We ran DD-RSH-CAM on v_F in cubic AgSbF₆ (Ia3̄, cubic) and found that its (+/0) defect level above the top of the valence band is 4.44 eV, its (+/0) defect level below the bottom of the conduction band is 2.90 eV, its (0/-) defect level above the top of the valence band is 4.77 eV and its (0/-) defect level below the bottom of the conduction band is 2.57 eV. We ran r2SCAN on orthorhombic ZnCrTiS₄ (Imma, orthorhombic) and found that its magnitude of the Cr quadrupole coupling constant is 1.88 MHz, its highest pure quadrupole resonance frequency of chromium is 0.973 MHz, its principal EFG component V_zz at the Ti site is -6.28 ×10²¹ V/m², its (V_xx − V_yy)/V_zz at the Ti site is 0.10, its magnitude of the Ti quadrupole coupling constant is 37.5 MHz and its highest pure quadrupole resonance frequency of titanium is 8.03 MHz. We ran r2SCAN on orthorhombic Ba₂BN₂F (Pnma, orthorhombic) and found that its Pugh's ratio B/G is 3.88, its v_l is 4.19 km s⁻¹, its transverse acoustic velocity is 1.83 km s⁻¹, its average elastic wave velocity v_m is 2.07 km s⁻¹, its Debye temperature is 229 K and its minimal lattice thermal conductivity (k_min) is 0.60 W/m-K. We ran r2SCAN on Ba2Cu2Zn3 (C2/m) and found that its Ba 5d projected DOS at the Fermi level (states/eV per Ba atom) is 1.06, its Cu 3d projected DOS at the Fermi level (states/eV per Cu atom) is 0.088 and its Zn 3d projected DOS at the Fermi level (states/eV per Zn atom) is 0.007. We ran r2SCAN on cubic Pb₃GeO (Pm3̄m, cubic) and found that its atomic volume is 24.7 Å³ per atom. When AlGa3O4 (C2) is calculated with LDA, the enthalpy of formation is -2.02 eV atom⁻¹. When W3Ge (Pm-3n) is calculated with r2SCAN, the principal EFG component V_zz at the W site is -10.8 ×10²¹ V/m², the (V_xx − V_yy)/V_zz at the W site is 0.00 and the principal EFG component V_zz at the Ge site is 0.00 ×10²¹ V/m². We ran PBEsol on tetragonal YPdAuAg (I4̄m2, tetragonal) and found that its density of electronic states g(E) within roughly 0.2 eV on either side of the Fermi level is 0.402 states/eV per atom, its average Fermi velocity is 5.178 10⁵ m/s, its modulus of rigidity (Hill average) is 40.39 GPa, its Young's modulus (Voigt–Reuss–Hill average) is 109.2 GPa, its second-order elastic constant C11 is 151.3 GPa and its second-order elastic constant C12 is 101.4 GPa. We ran r2SCAN on monoclinic Y(TeO₃)F (P2₁/m, monoclinic) and found that its principal EFG component V_zz at the Y site is 3.05 ×10²¹ V/m², its (V_xx − V_yy)/V_zz at the Y site is 0.59, its principal EFG component V_zz at the Te site is -44.0 ×10²¹ V/m², its (V_xx − V_yy)/V_zz at the Te site is 0.27, its principal EFG component V_zz at the F site is 3.28 ×10²¹ V/m² and its (V_xx − V_yy)/V_zz at the F site is 0.42. We ran LDA on monoclinic HfSn₂PtS₈ (C2/m, monoclinic) and found that its harmonic average of the effective mass of holes over crystal directions is 0.948 m0. When Sr3Ag4Sn4 (Immm) is calculated with r2SCAN+rVV10, the enthalpy of formation is -0.46 eV atom⁻¹. When tetragonal Sr₂PtAu₃Al₄ (P4̄m2, tetragonal) is calculated with r2SCAN, the imaginary part of the interband dielectric function at 0.5 eV is 70, the imaginary part of the interband dielectric function at 0.75 eV is 65, the imaginary part of the interband dielectric function at 1 eV is 45, the imaginary part of the interband dielectric function at 1.25 eV is 26, the imaginary part of the interband dielectric function at 1.5 eV is 21 and the imaginary part of the interband dielectric function at 2 eV is 14.